Computed values

crystal & symmetry & theory & result \\
\hline
monoclinic CoPtO$_4$ & P2$_1$/c & r²SCAN+U & shear modulus 111 GPa; Young's modulus 279 GPa; Poisson ratio 0.26; density 9.01 g/cm³; hydrostatic bulk modulus 189 GPa; universal anisotropy index 2.0 \\
Sr3GaP3 & Pnma & HSE06 hybrid DFT & calculated band gap 1.18 eV \\